Simulation summary

compound & space group & functional & remark & excess enthalpy over a mechanical mixture of P6/mmm Mn3CdGe2 and P6/mmm Re3CdGe2 [meV per atom] \\
\hline
Cd2Re3Mn3Ge4 & Cmmm, orthorhombic & r2SCAN meta-GGA & doubtful: the cell and its end members may not have kept one structure & -41.03 \\